Calculated properties

At the r2SCAN with HSE06 band edges level, Zr vacancy in monoclinic ZrO2 (P21/c) (in the growth that favours it most) shows a formation energy with Fermi level at valence band top (charge +3) of 4.06 eV, a formation energy with Fermi level at valence band top (charge +1) of 5.24 eV, a formation energy with Fermi level at valence band top (charge 0) of 6.17 eV, a formation energy with Fermi level at valence band top (charge -1) of 8.03 eV and a formation energy with Fermi level at valence band top (charge -4) of 13.70 eV.